DFT (r2SCAN) predicts that Sr2MgGa3Sn4 (P-4m2) has a rigidity modulus of 12.4 GPa, an elastic modulus (E) of 34.1 GPa, a Poisson's coefficient ν of 0.38, a density of 5.47 g/cm³, a modulus of hydrostatic compression of 45.9 GPa and a universal anisotropy index A^U of 2.1.
r²SCAN+rVV10 gives Bi4SnTe7 (P-3m1) a rigidity modulus of 19.7 GPa, an elastic modulus (E) of 48.9 GPa, a Poisson's coefficient ν of 0.24, a density of 7.42 g/cm³, a modulus of hydrostatic compression of 29.7 GPa and a universal anisotropy index A^U of 1.7.
DFT (r2SCAN) gives SrNiIn4 (Cmcm) a rigidity modulus of 30 GPa and an elastic modulus (E) of 77 GPa.
DFT (r2SCAN) predicts that Sr2Pd2Pt (Immm) has a rigidity modulus of 28.4 GPa, an elastic modulus (E) of 75.7 GPa, a Poisson's coefficient ν of 0.33, a density of 8.38 g/cm³, a modulus of hydrostatic compression of 73.4 GPa and a universal anisotropy index A^U of 1.4.
DFT (r2SCAN) predicts that Hf2CSb (P63/mmc) has a rigidity modulus of 62.3 GPa, an elastic modulus (E) of 165 GPa, a Poisson's coefficient ν of 0.32, a density of 11.8 g/cm³, a modulus of hydrostatic compression of 153 GPa and a universal anisotropy index A^U of 2.0.
DFT (r2SCAN) predicts that SrCuNb2O6F (I-4m2) has a rigidity modulus of 45.4 GPa, an elastic modulus (E) of 119 GPa, a Poisson's coefficient ν of 0.31, a density of 5.16 g/cm³, a modulus of hydrostatic compression of 89.2 GPa and a universal anisotropy index A^U of 0.95.
r²SCAN+U predicts that Cu2Ta4O11 (P212121) has a rigidity modulus of 44 GPa and an elastic modulus (E) of 123 GPa.
DFT (r2SCAN) predicts that La2Pd3AlSi4 (P-4m2) has a rigidity modulus of 54.1 GPa, an elastic modulus (E) of 141 GPa, a Poisson's coefficient ν of 0.31, a density of 6.61 g/cm³, a modulus of hydrostatic compression of 121 GPa and a universal anisotropy index A^U of 0.33.
DFT (r2SCAN) predicts that BaMgIrAl2 (P4/mmm) has a rigidity modulus of 45.3 GPa, an elastic modulus (E) of 112 GPa, a Poisson's coefficient ν of 0.24, a density of 5.71 g/cm³, a modulus of hydrostatic compression of 71.6 GPa and a universal anisotropy index A^U of 1.8.
DFT (r2SCAN) predicts that CaMg2Zn2Ga2 (R-3m) has a rigidity modulus of 44.3 GPa, an elastic modulus (E) of 104 GPa, a Poisson's coefficient ν of 0.18, a density of 4.25 g/cm³, a modulus of hydrostatic compression of 52.3 GPa and a universal anisotropy index A^U of 0.35.
DFT (r2SCAN) gives BaCrN3 (P21/m) a rigidity modulus of 47.1 GPa, an elastic modulus (E) of 120 GPa, a Poisson's coefficient ν of 0.27, a density of 5.12 g/cm³, a modulus of hydrostatic compression of 86.6 GPa and a universal anisotropy index A^U of 0.49.
DFT (r2SCAN) gives BaAg3Si2 (C2/m) a rigidity modulus of 28.2 GPa, an elastic modulus (E) of 74.3 GPa, a Poisson's coefficient ν of 0.32, a density of 6.66 g/cm³, a modulus of hydrostatic compression of 66.9 GPa and a universal anisotropy index A^U of 0.82.
DFT (r2SCAN) gives BaCaCd2Sn2P4 (R3m) a rigidity modulus of 35 GPa and an elastic modulus (E) of 85 GPa.
DFT (r2SCAN) predicts that Ti4AgZn (P4/mmm) has a rigidity modulus of 58.7 GPa, an elastic modulus (E) of 152 GPa, a Poisson's coefficient ν of 0.29, a density of 6.09 g/cm³, a modulus of hydrostatic compression of 122 GPa and a universal anisotropy index A^U of 2.7.
DFT (r2SCAN) gives Co2SnGe (P-6m2) a rigidity modulus of 57 GPa and an elastic modulus (E) of 152 GPa.
r²SCAN+rVV10 gives LiRhAl2 (Fm-3m) a rigidity modulus of 67 GPa and an elastic modulus (E) of 172 GPa.
DFT (r2SCAN) predicts that CrGe2 (P6222) has a rigidity modulus of 58 GPa and an elastic modulus (E) of 135 GPa.
r²SCAN+rVV10 gives CsLaCdSe3 (Cmcm) a rigidity modulus of 15 GPa and an elastic modulus (E) of 36 GPa.
DFT (r2SCAN) predicts that CoRhAs (P4/nmm) has a rigidity modulus of 72.6 GPa, an elastic modulus (E) of 194 GPa, a Poisson's coefficient ν of 0.34, a density of 10 g/cm³, a modulus of hydrostatic compression of 198 GPa and a universal anisotropy index A^U of 0.23.
DFT (r2SCAN) gives La3Ni2Zn2Si4 (Immm) a rigidity modulus of 59.4 GPa, an elastic modulus (E) of 148 GPa, a Poisson's coefficient ν of 0.24, a density of 6.03 g/cm³, a modulus of hydrostatic compression of 95.6 GPa and a universal anisotropy index A^U of 0.09.
DFT (r2SCAN) gives WFe2Pt (I-4m2) a rigidity modulus of 85.5 GPa, an elastic modulus (E) of 229 GPa, a Poisson's coefficient ν of 0.34, a density of 15.1 g/cm³, a modulus of hydrostatic compression of 236 GPa and a universal anisotropy index A^U of 2.5.
DFT (r2SCAN) predicts that Dy2CoSi2 (C2/m) has a rigidity modulus of 70.7 GPa, an elastic modulus (E) of 172 GPa, a Poisson's coefficient ν of 0.22, a density of 7.81 g/cm³, a modulus of hydrostatic compression of 101 GPa and a universal anisotropy index A^U of 0.16.
DFT (r2SCAN) gives Hf2TiO6 (C2/c) a rigidity modulus of 95 GPa and an elastic modulus (E) of 252 GPa.
DFT (r2SCAN) gives Sr2NiIr2 (Immm) a rigidity modulus of 40.2 GPa, an elastic modulus (E) of 106 GPa, a Poisson's coefficient ν of 0.31, a density of 9.41 g/cm³, a modulus of hydrostatic compression of 87.8 GPa and a universal anisotropy index A^U of 1.0.
DFT (r2SCAN) gives TiTaCrMn (F-43m) a rigidity modulus of 79.7 GPa, an elastic modulus (E) of 208 GPa, a Poisson's coefficient ν of 0.30, a density of 9.79 g/cm³, a modulus of hydrostatic compression of 175 GPa and a universal anisotropy index A^U of 0.18.
r²SCAN+rVV10 gives UCl3·6H2O (P2/c) a rigidity modulus of 9.3 GPa, an elastic modulus (E) of 24.8 GPa, a Poisson's coefficient ν of 0.34, a density of 3.00 g/cm³, a modulus of hydrostatic compression of 24.9 GPa and a universal anisotropy index A^U of 0.65.
DFT (r2SCAN) predicts that SrAlGeF (P4/nmm) has a rigidity modulus of 34.7 GPa, an elastic modulus (E) of 87.0 GPa, a Poisson's coefficient ν of 0.25, a density of 4.32 g/cm³, a modulus of hydrostatic compression of 57.5 GPa and a universal anisotropy index A^U of 0.25.
DFT (r2SCAN) gives La2RhAg (P21/m) a rigidity modulus of 10.2 GPa, an elastic modulus (E) of 28.6 GPa, a Poisson's coefficient ν of 0.41, a density of 7.61 g/cm³, a modulus of hydrostatic compression of 47.9 GPa and a universal anisotropy index A^U of 4.8.
DFT (r2SCAN) gives Ruddlesden-Popper Sr2HfO4 a rigidity modulus of 77.4 GPa, an elastic modulus (E) of 195 GPa, a Poisson's coefficient ν of 0.26, a density of 6.51 g/cm³, a modulus of hydrostatic compression of 133 GPa and a universal anisotropy index A^U of 0.29.
DFT (r2SCAN) gives CaGa2Te4 (Cccm) a rigidity modulus of 16 GPa and an elastic modulus (E) of 40 GPa.
DFT (r2SCAN) gives Li5CaF7 (Cmcm) a rigidity modulus of 47 GPa and an elastic modulus (E) of 115 GPa.
r²SCAN+rVV10 gives K3BAs2 (C2/c) a rigidity modulus of 8.9 GPa, an elastic modulus (E) of 23.3 GPa, a Poisson's coefficient ν of 0.31, a density of 2.54 g/cm³, a modulus of hydrostatic compression of 19.7 GPa and a universal anisotropy index A^U of 1.6. In the lab, it shows a density of 2.468 g/cm³ (monoclinic, calculated from X-ray cell).